Cu2CdSiS4 (space group I-42m) | r²SCAN | electron Fröhlich coupling constant 0.423 | stabilisation energy of the electron polaron 14 meV | m*_pol (electron) 0.23 m₀ | Frohlich coupling strength for holes 0.890 | hole polaron binding energy 29 meV | polaron mass for holes 1.1 m₀
Mg2Ga2SeS4 (space group P-3m1), Li on Mg's site | r²SCAN+rVV10 with HSE06 band edges | ε(0/-) − E_v 0.16 eV | E_c − ε(0/-) 1.18 eV
TcO3 (space group Pm-3m) | PBEsol+DMFT at 600 K | relative DMFT spectral weight of the magnetic ions at the poorer gap edge (taken as 0 for no gap or a gap set by a wide band) 0.00 %
Pd2P (space group Fm-3m) | r²SCAN | Drude plasma energy ħΩ_p 6.79 eV | rms Fermi velocity ⟨v_F²⟩^(1/2) 6.58 ×10⁵ m/s | bulk resistivity × electron mean free path 7.21 ×10⁻¹⁶ Ω m²